Computed values

* palmierite-type O₈Pb₃V₂: r²SCAN magnetic moment per atom 0.00 Bohr magnetons per atom
* Fe₂Ni₃Pt (space group #12): r²SCAN magnetic moment per atom 1.43 Bohr magnetons per atom
* HNaS₄ (space group #2): r2SCAN+rVV10 magnetic moment per atom 0.00 Bohr magnetons per atom
* Cr₂Si₂Y (space group #139): r²SCAN magnetic moment per atom 0.00 Bohr magnetons per atom
* AsCrO₄ (space group #74): HSE (remark: the magnetic order is undecided) magnetic moment per atom 0.17 Bohr magnetons per atom
* ZnZrN2 (space group I41/amd): r²SCAN magnetic moment per atom 0.00 Bohr magnetons per atom
* Tb₃V (space group #123): r²SCAN (remark: 4f moments left out) magnetic moment per atom 0.00 Bohr magnetons per atom
* C₆FSr (space group #187): r²SCAN magnetic moment per atom 0.00 Bohr magnetons per atom
* Cl₆HgRe (space group #163): r2SCAN+rVV10 magnetic moment per atom 0.00 Bohr magnetons per atom
* CoF₄Sn (space group #14): r2SCAN+U+rVV10 magnetic moment per atom 0.00 Bohr magnetons per atom
* CoIr₂Ti₃ (space group #65): r²SCAN magnetic moment per atom 0.00 Bohr magnetons per atom
* AlCCo₂La (space group #63): r²SCAN magnetic moment per atom 0.00 Bohr magnetons per atom